Simulation summary

orthorhombic Ba2RaO2Te in Immm, no. 71 (temperature: 1200) was studied in self-consistent phonons (a learned potential corrected by PBEsol, on DFT's structure as the potential relaxed it when warm), where its vibrational free energy at 1200 K (SCPH, PBEsol-corrected ML potential) equals -630.2 meV/atom and its vibrational entropy at 1200 K (SCPH, PBEsol-corrected ML potential) equals 450.6 J/(mol K).